Computed values

Crystal  Symmetry  Theory  Result
Zr4In2AlGa  P4/mmm  PET-MAD-S 1.6 (machine-learned potential)  volume of the unit cell 163.4 Å³; number of formula units Z 1; volume per atom 20.42 Å³
orthorhombic CdHg<sub>2</sub>I<sub>6</sub>  C222  rev-vdW-DF2  volume of the unit cell 733.7 Å³; number of formula units Z 2